Formula	Space group	System	Method	Calculated band gap [eV]
ZrTi2Pt3Si3	P3m1	+2% biaxial strain in the (0001) plane	PBEsol0	2.3
C₁₀H₁₀O₄S₂	P1̄	at 2 GPa	r2SCAN+D3(BJ)	2.9
Ba2InBiO6	P4/mmm	P4/mmm order with 33% unlike pairs	HSE06	0.0
In₃GaO₆	Ia3̄	-	HSE06	2.8
Na₂TlSbSe₄	I4̄2m	-	DD-RSH-CAM	3.0
Na₂GeS₃	P2₁/c	-	HSE06	3.6
La₂Al₃Ge₄	Cmce	-	r²SCAN	0.0
C₃₂H₂₂CuN₈O₄S₄	P1	-	rVV10	0.3